Formula	Symmetry	Theory	Result
tetragonal Np$_{2}$Ti$_{2}$O$_{5}$S$_{2}$	I4/mmm	DFT-r2SCAN	local magnetic moment on Np 3.34 Bohr magnetons; local magnetic moment on Ti 0.11 Bohr magnetons; local magnetic moment on S -0.03 Bohr magnetons
rhombohedral Tl$_{2}$InUI$_{6}$	R3	r2SCAN+U	local magnetic moment on U 2.86 Bohr magnetons
triclinic Ag$_{2}$PbPuBr$_{8}$	P$\bar{1}$	r2SCAN+U	local magnetic moment on Pu 4.12 Bohr magnetons
Ba3BiZr2O9	P-3m1	DFT-r2SCAN	local magnetic moment on Bi 0.14 Bohr magnetons